- Au$_{2}$GeBi$_{2}$ [P$\bar{1}$]: r2SCAN E above hull 101 meV atom⁻¹, cohesive energy per atom 2.97 eV/atom, DOS(E$_{F}$) 0.39 per eV per atom, bare linear specific-heat coefficient γ$_{b}$ 4.60 mJ/(mol K²), calculated density 11.98 g/cm^3, formation energy E$_{f}$ calculated with spin–orbit coupling (SOC) 0.102 eV/atom
- LaNiPH2 [P63/mmc]: r2SCAN E above hull 0.0 meV atom⁻¹, cohesive energy per atom 4.21 eV/atom, DOS(E$_{F}$) 0.16 per eV per atom, bare linear specific-heat coefficient γ$_{b}$ 1.90 mJ/(mol K²), calculated density 6.20 g/cm^3
- RhDyGe [Pnma]: r2SCAN E above hull 0.0 meV atom⁻¹, DOS(E$_{F}$) 0.40 per eV per atom, bare linear specific-heat coefficient γ$_{b}$ 2.85 mJ/(mol K²), calculated density 10.08 g/cm^3
- MnLaSi$_{2}$ [Pnma]: r2SCAN E above hull 28 meV atom⁻¹, cohesive energy per atom 4.76 eV/atom, DOS(E$_{F}$) 0.43 per eV per atom, bare linear specific-heat coefficient γ$_{b}$ 4.12 mJ/(mol K²), calculated density 5.28 g/cm^3
- Ru2RhNi2Ga5 [R-3m], +0.5% uniaxial strain along [0001]: PBEsol+DMFT Sommerfeld coefficient 10.22 mJ/(mol K²)
- a-Se$_{39}$S$_{31}$Ge$_{23}$P$_{7}$: r2SCAN+rVV10 (remark: a learned potential made the glass) vibrational entropy at room temperature 4.23 k_B per atom, ZPE 36.4 meV atom⁻¹
- Zn$_{2}$V$_{3}$N [P4$_{1}$32]: r2SCAN vibrational entropy S$_{vib}$ at T = 50 K 4.2 J/(mol K), vibrational entropy S$_{vib}$ at T = 100 K 26.4 J/(mol K), vibrational entropy S$_{vib}$ at T = 200 K 83.4 J/(mol K), vibrational entropy S$_{vib}$ at T = 298 K 130.2 J/(mol K), vibrational entropy S$_{vib}$ at T = 600 K 224.4 J/(mol K), vibrational entropy S$_{vib}$ at T = 1000 K 298.8 J/(mol K)
- NdRe4Si2 [Pnnm, orthorhombic]: r2SCAN (remark: 4f levels left out) E above hull 0.0 meV atom⁻¹, DOS(E$_{F}$) 0.40 per eV per atom, bare linear specific-heat coefficient γ$_{b}$ 6.58 mJ/(mol K²), calculated density 13.38 g/cm^3, formation energy E$_{f}$ calculated with spin–orbit coupling (SOC) -0.471 eV/atom
- La$_{4}$CaS$_{5}$ [I4/m]: r2SCAN+rVV10 E above hull 30 meV atom⁻¹, cohesive energy per atom 5.89 eV/atom, DOS(E$_{F}$) 0.44 per eV per atom, bare linear specific-heat coefficient γ$_{b}$ 10.3 mJ/(mol K²), calculated density 5.06 g/cm^3
- FePbGe [P4/mbm]: PBEsol+DMFT Sommerfeld coefficient 60.39 mJ/(mol K²)
- Ba2Ga3Al5 [P-4m2]: r2SCAN E above hull 24 meV atom⁻¹, cohesive energy per atom 3.43 eV/atom, DOS(E$_{F}$) 0.22 per eV per atom, bare linear specific-heat coefficient γ$_{b}$ 5.2 mJ/(mol K²), calculated density 4.47 g/cm^3
- Gd7CoI12 [P1]: r2SCAN+rVV10 isochoric heat capacity C$_{V}$ at T = 50 K 298 J/(mol K), isochoric heat capacity C$_{V}$ at T = 100 K 426 J/(mol K), isochoric heat capacity C$_{V}$ at T = 200 K 478 J/(mol K), isochoric heat capacity C$_{V}$ at T = 298 K 490 J/(mol K), isochoric heat capacity C$_{V}$ at T = 600 K 496 J/(mol K), isochoric heat capacity C$_{V}$ at T = 1000 K 498 J/(mol K)